First-principles data

r2SCAN+rVV10 gives Zn$_{4}$(P$_{2}$Se$_{6}$)$_{3}$ (space group C2/m) a nearest neighbours (P–Se) of 2.16 Å and a nearest neighbours (Zn–Se) of 2.43 Å. r2SCAN+SOC predicts that Tl$_{2}$HfBr$_{4}$F$_{2}$ (space group C2/m) has a r2SCAN gap with the coupling of 3.37 eV. r2SCAN meta-GGA gives crystalline W3Cr on amorphous ZrO2 with 4.5 O/nm² between them (remark: a learned potential made the glass) a work function of the parted electrode of 5.373 eV and a unrelaxed work of separation of 2.824 J/m². r2SCAN0 predicts that rhombohedral CrBr$_{3}$ has a net magnetic moment of 0.8 μB per atom. Experiment gives it a saturation moment per atom of 0.75 μB. HSE06 hybrid DFT predicts that C$_{22}$H$_{28}$N$_{2}$O$_{6}$ (space group P-1) has a calculated band gap of 3.1 eV. EV93 predicts that PbMg₃TeSSe₂ (space group No. 8) has a mean electronic relative permittivity of 5.549 and a long-wavelength refractive index (mean over directions) of 2.356. r2SCAN meta-GGA gives TaNb$_{4}$Pt (space group P2$_{1}$/m) a reflectance (450 nm) of 57 %, a reflectance (550 nm) of 64 %, a reflectance (633 nm) of 67 % and a reflectance (650 nm) of 67 %. r2SCAN meta-GGA predicts that NiPd2S2 (space group Ibam) has a unscreened plasma energy of free electrons of 3.39 eV, a least unscreened plasma energy over polarisations of 3.22 eV, a lowest plasmon of 20.07 eV, a plasmonic quality −ε1/ε2 at 633 nm of 0.15, a sunlight absorbed by an opaque piece of 39 % and a daylight through a 10 nm film of 24 %. HSE06 hybrid DFT predicts that substitutional Pd on the Bi site (Pd$_{Bi}$) in anti-ThCr2Si2-type La$_{2}$BiO$_{2}$ (1-in-5 replacement) has a density of states within about 0.4 eV of the Fermi level of 0.114 states/eV per atom. GGA-PBEsol gives PdPtSi (space group P4/nmm) a volume of 15 Å³ per atom. r2SCAN meta-GGA gives MgTa$_{3}$Ru$_{4}$ (space group I4/mmm) a resistivity rise at 300 K of 0.36 % per K, a resistivity at 77 K of 7.2 μΩ cm, a resistivity of 8nm wire along best of three axes at 300 K of 56 μΩ cm, a current weighted mean free path at 300 K of 5.8 nm, a Drude lifetime at 300 K of 8.8 fs and an electronic thermal conductivity by Wiedemann Franz at 300 K of 15 W/(m K). PET-OMat-S (machine-learned potential) gives CrFeNi6 (space group P4/mmm) (remark: without LO-TO splitting) a highest zone-center phonon frequency of 276 cm⁻¹. r2SCAN meta-GGA predicts that Pd$_{2}$RhO$_{4}$ (space group C2/m) has a Curie Weiss temperature of 192 K. r2SCAN+rVV10 gives BaCaZnAs$_{2}$ (space group Cmc2$_{1}$) a hole mass (along c) of 0.25 m_e, a hole mass (along a) of 0.64 m_e and a hole mass (along b) of 1.6 m_e. vdW-DF3-opt2 predicts that ordered Zn$_{0.25}$Hg$_{0.75}$Se (space group Amm2) has a volume of 29 Å³ per atom. r2SCAN+rVV10 gives Rb$_{3}$K$_{4}$AgCl$_{8}$ (space group C2/m) a field gradient Vzz (Ag) of 4.94 ×10²¹ V/m² and a field gradient's asymmetry (Ag) of 0.15. r2SCAN+rVV10 predicts that Fr$_{2}$NaLaCl$_{6}$ (space group Fm-3m) has a highest NQR line (Cl) of 1.52 MHz. r2SCAN+U+rVV10 predicts that Cs$_{2}$LiCrI$_{6}$ (space group P-3m1) has an energy above hull of 0.0 meV/atom, a density of 4.71 g/cm³ and a formation energy with spin-orbit coupling of -1.233 eV/atom. r2SCAN meta-GGA gives Sc$_{2}$PdIn (space group P4/mmm) an electrons per atom (filled shells, Sc 3d) of 1.8, a band centre from the Fermi level (filled shells, Sc 3d) of -1.95 eV, an electrons per atom (filled shells, Pd 4d) of 9.3, a band centre from the Fermi level (filled shells, Pd 4d) of -3.27 eV, an electrons per atom (filled shells, In 5s) of 1.2 and a band centre from the Fermi level (filled shells, In 5s) of -6.14 eV. HSE06 with spin-orbit coupling where it matters, at 300 K predicts that Ba$_{4}$In$_{8}$AsP$_{7}$ (space group P3m1) (carriers: holes) has a density-of-states mass of the holes in HSE06 of 0.22 mₑ. HSE06 hybrid DFT predicts that ZnO (space group R-3) has a calculated least direct gap of 2.58 eV, a density of 4.99 g/cm³ and an energy above competing phases of 97 meV/atom. In experiments on ZnO (P63mc), the band gap is 3.25 eV. In experiments on ZnO (phase not stated), the density is 5.68 g/cm³ (single crystal, hexagonal, class 6mm). r2SCAN+U predicts that La2CrSbO7 (space group Imma) (at 600 K) has a frequency below which heat is carried in 100 nm grains (50%) of 74 cm-1 and a frequency below which heat is carried in 100 nm grains (90%) of 278 cm-1. r2SCAN meta-GGA gives Ni8SiP2 (space group Immm) a net magnetic moment of 0.0 μB per atom. r2SCAN meta-GGA predicts that Y$_{2}$AgZn$_{3}$Ga$_{4}$ (space group P-4m2) has an electrons per atom (filled shells, Y 4d) of 2.2, a band centre from the Fermi level (filled shells, Y 4d) of -2.24 eV, an electrons per atom (filled shells, Ag 4d) of 9.7, a band centre from the Fermi level (filled shells, Ag 4d) of -5.39 eV, an electrons per atom (filled shells, Zn 3d) of 9.9 and a band centre from the Fermi level (filled shells, Zn 3d) of -7.73 eV.